Simulation summary

- ZnScVO4 (space group C2/m): r2SCAN+U Neel temperature 37 K, mean-field transition temperature TMF 71 K, Weiss temperature θW -53 K, width of the magnon spectrum 22 meV, maximum magnon velocity 9.4 km s⁻¹, minimum magnon velocity v_min 3.6 km s⁻¹
- GdBiO4 (space group P21/c): r²SCAN avg. Bader charge (Gd) 2.22 e, avg. Bader charge (Bi) 2.62 e, avg. Bader charge (O) -1.21 e
- Na2CuPS4 (space group I-4): DFT-LDA static dielectric constant ε0 14
- Y2AgSb4 (space group P-4m2): r2SCAN+rVV10 Vzz at the Y nucleus 1.99 ×10²¹ V/m², asymmetry parameter of the electric field gradient at Y 0.57, Vzz at the Ag nucleus 1.33 ×10²¹ V/m², asymmetry parameter of the electric field gradient at Ag 0.00
- Ba3Bi2Te2S4 (space group R-3m): r2SCAN+rVV10 elastic stiffness constant C11 74.3 GPa, elastic stiffness constant C12 22.5 GPa, elastic stiffness constant C13 24.8 GPa, elastic stiffness constant C33 44.9 GPa, elastic stiffness constant C44 24.2 GPa, elastic stiffness constant C14 -11.5 GPa
- BiInS2 (space group C2/c): r2SCAN + SOC (remark: The undoped crystal's own electrons and holes change the coefficient by 10 μV/K or more up to 10²¹ per cm³ at 300 K, up to 10²¹ at 600 K and up to 10²¹ at 900 K, and the second set's often at heavier doping and lower temperature too. Those values, of which some even have their sign reversed, hang on the overlap, and on giving electrons and holes the same relaxation time. r2SCAN can close a real gap. HSE06 gives these bands no gap) Seebeck coefficient S of the undoped material in its most conductive direction at 300 K -1 uV/K, Seebeck coefficient S of the undoped material in its most conductive direction at 600 K -2 uV/K, intrinsic Seebeck coefficient along the second most conductive axis at 300 K -2 uV/K, intrinsic Seebeck coefficient along the second most conductive axis at 600 K -4 uV/K, intrinsic Seebeck coefficient along the second most conductive axis at 900 K -6 uV/K
- LiBeAsO4 (space group I-4): diffusion Monte Carlo on cohesion (with LDA's fixed nodes) cohesive energy E_coh from diffusion quantum Monte Carlo 4.95 eV/atom
- CuInGeS4 (space group I-4), Ge_In + In_Ge antisite pair, charge: 0: r²SCAN close anti-site pair energy 0.77 eV
- GeAs2Te4 (space group R-3m), mobile holes (h⁺): r2SCAN + SOC (remark: The undoped crystal's own electrons and holes change the coefficient by 10 μV/K or more up to 10¹⁸ per cm³ at 300 K, up to 10¹⁹ at 600 K and up to 10²⁰ at 900 K, and the second set's often at heavier doping and lower temperature too. Those values, of which some even have their sign reversed, hang on the gap, and on giving electrons and holes the same relaxation time. r2SCAN usually makes a gap too narrow. HSE06 gives these bands a gap of 0.31 eV) Seebeck coefficient at 600 K and a carrier concentration of 1e+20 cm⁻³ 190 uV/K, Seebeck coefficient at 600 K and a carrier concentration of 1e+21 cm⁻³ 72 uV/K
- Si–O–H glass (78 at.% Si, 10 at.% O and 12 at.% H, ρ = 2.380 g/cm³): r2SCAN+rVV10 (remark: a learned potential made the glass; this method failed its lab check; its conductivities tend to be low) kAF (T = 300 K) 0.645 W/m·K, thermal diffusivity α at 300 K 0.356 mm²/s
- WMoSi (space group Pmmn): mBEEF (remark: doubtful: it includes the strain energy of another functional's geometry) E_f -0.2 eV/atom
- MgCuAg14 (space group Amm2): r²SCAN PDOS(EF) of copper 3d orbitals per eV per atom of Cu 0.084, PDOS(EF) of silver 4d orbitals per eV per atom of Ag 0.042